formula, symmetry, method, result
Li2SnI6, R-3, HSE06+D3, "unit cell volume (hexagonal axes, Z = 3) 953.4 Å³"
Sr2Pd2SbAs, C2/m, HSE, volume of the conventional unit cell 614.8 Å³; number of formula units Z 4; volume per atom 25.62 Å³
ZrTaW8, P-1, PET-MAD-S 1.6 (machine-learned potential), cell volume V (Z = 1) 166.1 Å³
rock-salt lutetium monosulfide, -, PBEsol+D3(BJ), unit cell volume (8 atoms) 145.1 Å³
KLiTaNbO6, C2, GGA-PBEsol, conventional cell volume 274.5 Å³; number of formula units Z 2
krypton, Im-3m, HSE06+D3, conventional cell volume (2 atoms) 110.8 Å³; volume per atom 55.40 Å³
MnRhO4, I41md, r²SCAN, cell volume (24 atoms) 234.5 Å³
MAX-phase Ti2GaC, -, LDA, unit cell volume 104.2 Å³; number of atoms in the cell 8